First-principles data

At the r²SCAN level, tetragonal Cu$_2$Pd$_9$Nb (space group P4/mmm) shows an ω$_p$ of 3.34 eV, an rms electron group velocity at E$_F$ of 2.57 ×10⁵ m/s, a ρ·λ of 13.9 ×10⁻¹⁶ Ω m², a plasma frequency along the direction where it is lowest of 3.17 eV, a ħω_p (max) of 3.42 eV and a ρ × λ (best axis) of 12.9 ×10⁻¹⁶ Ω m².
According to r²SCAN, monoclinic InBiSr$_2$O$_6$ (space group P2$_1$/c) has a frequency of the highest polar LO mode of 638 1/cm.
According to DFT-LDA, the tetragonal In$_5$Ni$_2$Zr (100) surface (space group I4/mmm) (10.8 Å slab) has a DOS within ~0.2 eV of E$_F$ of 0.559 states/eV per atom.
According to r²SCAN, orthorhombic RhGaInS$_4$ (space group Imma) has a reflectivity at 450 nm of 29 %, a reflectivity at 550 nm of 27 %, a reflectivity at 633 nm of 23 % and a reflectivity at 650 nm of 23 %.